DFT results

Ba2Cu2SbO6 in C2/m
functional: r2SCAN+U
states at the Fermi level per eV per atom of its element (Ba 5d): 0.028
states at the Fermi level per eV per atom of its element (Cu 3d): 1.06
states at the Fermi level per eV per atom of its element (Sb 5s): 0.010
states at the Fermi level per eV per atom of its element (Sb 5p): 0.016
states at the Fermi level per eV per atom of its element (O 2p): 0.22

Fe₃NiN in Pm3̄m
functional: DFT (r2SCAN)
states at the Fermi level per eV per atom of its element (Fe 3d): 0.85
states at the Fermi level per eV per atom of its element (Ni 3d): 0.71
states at the Fermi level per eV per atom of its element (N 2p): 0.11

NbCuGe₂ in P4/nmm
functional: DFT (r2SCAN)
states at the Fermi level per eV per atom of its element (Nb 4d): 0.72
states at the Fermi level per eV per atom of its element (Cu 3d): 0.045
states at the Fermi level per eV per atom of its element (Ge 4s): 0.024
states at the Fermi level per eV per atom of its element (Ge 4p): 0.090

FeNi5Zn4 in P4/mmm
functional: DFT (r2SCAN)
states at the Fermi level per eV per atom of its element (Fe 3d): 0.69
states at the Fermi level per eV per atom of its element (Ni 3d): 0.33
states at the Fermi level per eV per atom of its element (Zn 3d): 0.009

Fe2Co in P-3m1
functional: DFT (r2SCAN)
states at the Fermi level per eV per atom of its element (Fe 3d): 0.29
states at the Fermi level per eV per atom of its element (Co 3d): 0.35

Hf₆MnTe₂ in P6̄2m
functional: DFT (r2SCAN)
states at the Fermi level per eV per atom of its element (Hf 5d): 0.58
states at the Fermi level per eV per atom of its element (Mn 3d): 0.52
states at the Fermi level per eV per atom of its element (Te 5s): 0.009
states at the Fermi level per eV per atom of its element (Te 5p): 0.039

Au₃SnSb₂ in I4/mmm
functional: DFT (r2SCAN)
states at the Fermi level per eV per atom of its element (Au 5d): 0.090
states at the Fermi level per eV per atom of its element (Sn 5s): 0.073
states at the Fermi level per eV per atom of its element (Sn 5p): 0.39
states at the Fermi level per eV per atom of its element (Sb 5s): 0.031
states at the Fermi level per eV per atom of its element (Sb 5p): 0.51

Sc₃In₃TiS₈ in R3̄m
functional: DFT (r2SCAN)
states at the Fermi level per eV per atom of its element (Sc 3d): 0.021
states at the Fermi level per eV per atom of its element (In 5s): 0.009
states at the Fermi level per eV per atom of its element (In 5p): 0.008
states at the Fermi level per eV per atom of its element (Ti 3d): 0.16
states at the Fermi level per eV per atom of its element (S 3p): 0.009

Ti₆O₂N in P3̄1m
functional: DFT (r2SCAN)
states at the Fermi level per eV per atom of its element (Ti 3d): 0.89
states at the Fermi level per eV per atom of its element (O 2p): 0.065
states at the Fermi level per eV per atom of its element (N 2p): 0.080

Ba₇Ge₆ in Pnma
functional: DFT (r2SCAN)
states at the Fermi level per eV per atom of its element (Ba 5d): 0.44
states at the Fermi level per eV per atom of its element (Ge 4s): 0.011
states at the Fermi level per eV per atom of its element (Ge 4p): 0.66

SrMg₂AuSi in I4mm
functional: DFT (r2SCAN)
states at the Fermi level per eV per atom of its element (Sr 4d): 0.55
states at the Fermi level per eV per atom of its element (Au 5d): 0.052
states at the Fermi level per eV per atom of its element (Si 3p): 0.42

Ba₆PdAg₅ in Cmmm
functional: DFT (r2SCAN)
states at the Fermi level per eV per atom of its element (Ba 5d): 1.11
states at the Fermi level per eV per atom of its element (Pd 4d): 0.12
states at the Fermi level per eV per atom of its element (Ag 4d): 0.031

ZrCuZn11 in C2/m
functional: DFT (r2SCAN)
states at the Fermi level per eV per atom of its element (Zr 4d): 0.76
states at the Fermi level per eV per atom of its element (Cu 3d): 0.046
states at the Fermi level per eV per atom of its element (Zn 3d): 0.005

MgV₈O₂₀ in Pm
functional: r2SCAN+U+rVV10
states at the Fermi level per eV per atom of its element (V 3d): 0.27
states at the Fermi level per eV per atom of its element (O 2p): 0.017

Chevrel phase LiMo6Se8 in R-3
functional: DFT (r2SCAN)
states at the Fermi level per eV per atom of its element (Mo 4d): 0.98
states at the Fermi level per eV per atom of its element (Se 4p): 0.41

WCr₄Ir in F4̄3m
functional: DFT (r2SCAN)
states at the Fermi level per eV per atom of its element (W 5d): 1.07
states at the Fermi level per eV per atom of its element (Cr 3d): 0.96
states at the Fermi level per eV per atom of its element (Ir 5d): 0.62

CaLa5S6 in C2/m
functional: r2SCAN+rVV10
states at the Fermi level per eV per atom of its element (Ca 3d): 0.20
states at the Fermi level per eV per atom of its element (La 5d): 0.73
states at the Fermi level per eV per atom of its element (La 4f): 0.16
states at the Fermi level per eV per atom of its element (S 3p): 0.052

Pd₃Ga in I4/mcm
functional: DFT (r2SCAN)
states at the Fermi level per eV per atom of its element (Pd 4d): 0.43
states at the Fermi level per eV per atom of its element (Ga 4s): 0.14
states at the Fermi level per eV per atom of its element (Ga 4p): 0.25

ZrCo₃B₂ in R3̄m
functional: DFT (r2SCAN)
states at the Fermi level per eV per atom of its element (Zr 4d): 0.40
states at the Fermi level per eV per atom of its element (Co 3d): 0.48
states at the Fermi level per eV per atom of its element (B 2p): 0.13

Zr4RhAg in P4/mmm
functional: DFT (r2SCAN)
states at the Fermi level per eV per atom of its element (Zr 4d): 0.54
states at the Fermi level per eV per atom of its element (Rh 4d): 0.65
states at the Fermi level per eV per atom of its element (Ag 4d): 0.049

Mg3Au in P63cm
functional: DFT (r2SCAN)
states at the Fermi level per eV per atom of its element (Au 5d): 0.026

ZrAl₂Ge₂ in Cmcm
functional: DFT (r2SCAN)
states at the Fermi level per eV per atom of its element (Zr 4d): 0.74
states at the Fermi level per eV per atom of its element (Al 3p): 0.29
states at the Fermi level per eV per atom of its element (Ge 4s): 0.025
states at the Fermi level per eV per atom of its element (Ge 4p): 0.25

Mg₄Pd₅Pt₄ in I4/m
functional: DFT (r2SCAN)
states at the Fermi level per eV per atom of its element (Pd 4d): 0.55
states at the Fermi level per eV per atom of its element (Pt 5d): 0.61

La₂PtCu₃As₄ in P4̄m2
functional: DFT (r2SCAN)
states at the Fermi level per eV per atom of its element (La 5d): 0.23
states at the Fermi level per eV per atom of its element (La 4f): 0.10
states at the Fermi level per eV per atom of its element (Pt 5d): 0.27
states at the Fermi level per eV per atom of its element (Cu 3d): 0.12
states at the Fermi level per eV per atom of its element (As 4s): 0.025
states at the Fermi level per eV per atom of its element (As 4p): 0.34